Within r2SCAN+rVV10 shifted to the HSE06 gap, K3Cu3Ta2S8 (space group C2/c, #15) is found to have an onset of direct absorption at 1 per μm of 3.43 eV, a calculated onset above band gap of 0.23 eV, an onset of direct absorption at 10 per μm of 3.59 eV, a direct absorption at 589 nm of 0.00 per μm and an efficiency of an ideal solar cell 0.5 μm thick by direct absorption of 1.5 %.
Mn3Ni (space group P-4m2, #115) was studied in r2SCAN, where its formation energy equals -0.12 eV per atom.